| formula | space group | functional | remark | highest-frequency Γ mode without LO–TO splitting [cm⁻¹] |
|---|---|---|---|---|
| Au2ZnSnSeTe3 | Cm, no. 8 | r2SCAN | without LO-TO splitting | 191 |